Compound; Symmetry; Functional; Result
La3Ga4Ge; I4/mcm; DFT-r2SCAN; "La 5d projected DOS at the Fermi level (states/eV per La atom) 0.60; La 4f projected DOS at the Fermi level (states/eV per La atom) 0.090; Ga 4s projected DOS at the Fermi level (states/eV per Ga atom) 0.022; Ga 4p projected DOS at the Fermi level (states/eV per Ga atom) 0.32; Ge 4s projected DOS at the Fermi level (states/eV per Ge atom) 0.007; Ge 4p projected DOS at the Fermi level (states/eV per Ge atom) 0.70"
ThCu2Ge2; I4/mmm; DFT-r2SCAN; "Th 6d projected DOS at the Fermi level (states/eV per Th atom) 0.46; Th 5f projected DOS at the Fermi level (states/eV per Th atom) 0.35; Cu 3d projected DOS at the Fermi level (states/eV per Cu atom) 0.085; Ge 4s projected DOS at the Fermi level (states/eV per Ge atom) 0.021; Ge 4p projected DOS at the Fermi level (states/eV per Ge atom) 0.19"
SmGaSb2; C2221; r²SCAN+rVV10; "Sm 5d projected DOS at the Fermi level (states/eV per Sm atom) 0.13; Ga 4s projected DOS at the Fermi level (states/eV per Ga atom) 0.026; Ga 4p projected DOS at the Fermi level (states/eV per Ga atom) 0.12; Sb 5s projected DOS at the Fermi level (states/eV per Sb atom) 0.018; Sb 5p projected DOS at the Fermi level (states/eV per Sb atom) 0.24"
LaPtAl3; Pnma; DFT-r2SCAN; "La 5d projected DOS at the Fermi level (states/eV per La atom) 0.70; La 4f projected DOS at the Fermi level (states/eV per La atom) 0.068; Pt 5d projected DOS at the Fermi level (states/eV per Pt atom) 0.16; Al 3p projected DOS at the Fermi level (states/eV per Al atom) 0.22"
CoNiPd2; P4/mmm; DFT-r2SCAN; "Co 3d projected DOS at the Fermi level (states/eV per Co atom) 1.19; Ni 3d projected DOS at the Fermi level (states/eV per Ni atom) 2.07; Pd 4d projected DOS at the Fermi level (states/eV per Pd atom) 0.54"
Y3Ag5; P-62m; DFT-r2SCAN; "Y 4d projected DOS at the Fermi level (states/eV per Y atom) 1.03; Ag 4d projected DOS at the Fermi level (states/eV per Ag atom) 0.037"
Sc4CoRh3; Pmmm; DFT-r2SCAN; "Sc 3d projected DOS at the Fermi level (states/eV per Sc atom) 0.21; Co 3d projected DOS at the Fermi level (states/eV per Co atom) 0.17; Rh 4d projected DOS at the Fermi level (states/eV per Rh atom) 0.21"
La2Pt3ZnAl4; P-4m2; DFT-r2SCAN; "La 5d projected DOS at the Fermi level (states/eV per La atom) 1.09; La 4f projected DOS at the Fermi level (states/eV per La atom) 0.10; Pt 5d projected DOS at the Fermi level (states/eV per Pt atom) 0.30; Zn 3d projected DOS at the Fermi level (states/eV per Zn atom) 0.017; Al 3p projected DOS at the Fermi level (states/eV per Al atom) 0.73"
MgRuSi4; I4/mcm; DFT-r2SCAN; "Ru 4d projected DOS at the Fermi level (states/eV per Ru atom) 0.12; Si 3p projected DOS at the Fermi level (states/eV per Si atom) 0.11"
Cs2In3; I4/mmm; DFT-r2SCAN; "In 5s projected DOS at the Fermi level (states/eV per In atom) 0.010; In 5p projected DOS at the Fermi level (states/eV per In atom) 0.037"
Mg14CrCu; Amm2; DFT-r2SCAN; "Cr 3d projected DOS at the Fermi level (states/eV per Cr atom) 0.32; Cu 3d projected DOS at the Fermi level (states/eV per Cu atom) 0.052"
Sr3Cu4Ge4; Immm; DFT-r2SCAN; "Sr 4d projected DOS at the Fermi level (states/eV per Sr atom) 0.38; Cu 3d projected DOS at the Fermi level (states/eV per Cu atom) 0.14; Ge 4s projected DOS at the Fermi level (states/eV per Ge atom) 0.023; Ge 4p projected DOS at the Fermi level (states/eV per Ge atom) 0.58"
Sc3CoIn3Sn2; P-62m; DFT-r2SCAN; "Sc 3d projected DOS at the Fermi level (states/eV per Sc atom) 0.63; Co 3d projected DOS at the Fermi level (states/eV per Co atom) 0.34; In 5s projected DOS at the Fermi level (states/eV per In atom) 0.023; In 5p projected DOS at the Fermi level (states/eV per In atom) 0.13; Sn 5s projected DOS at the Fermi level (states/eV per Sn atom) 0.010; Sn 5p projected DOS at the Fermi level (states/eV per Sn atom) 0.094"
α-Ta2C; P-3m1; DFT-r2SCAN; "Ta 5d projected DOS at the Fermi level (states/eV per Ta atom) 0.29; C 2p projected DOS at the Fermi level (states/eV per C atom) 0.031"
Hf2ZrNi4P4; Pm; DFT-r2SCAN; "Hf 5d projected DOS at the Fermi level (states/eV per Hf atom) 0.27; Zr 4d projected DOS at the Fermi level (states/eV per Zr atom) 0.29; Ni 3d projected DOS at the Fermi level (states/eV per Ni atom) 0.19; P 3p projected DOS at the Fermi level (states/eV per P atom) 0.068"
La4SbSe3; Cmmm; r²SCAN+rVV10; "La 5d projected DOS at the Fermi level (states/eV per La atom) 0.69; La 4f projected DOS at the Fermi level (states/eV per La atom) 0.16; Sb 5s projected DOS at the Fermi level (states/eV per Sb atom) 0.001; Sb 5p projected DOS at the Fermi level (states/eV per Sb atom) 0.11; Se 4p projected DOS at the Fermi level (states/eV per Se atom) 0.053"